Simulation summary

With DFT-r2SCAN, we obtain for AtCsF$_2$ [R$\bar{3}$m, rhombohedral] a hull distance of 4 meV atom⁻¹, a mass density of 4.66 g/cm^3 and a ΔH$_f$ (incl. SOC) of -2.066 eV atom⁻¹.